Calculated properties

Task: estimate the optB88-vdW result for VFeF6 (R-3).
Answer: total magnetic moment 3.00 μB/formula unit

Task: estimate the PBE0 result for VMg16Sr7O24 (P1, triclinic) (remark: the magnetic order is undecided).
Answer: magnetic moment 3.00 μB per formula unit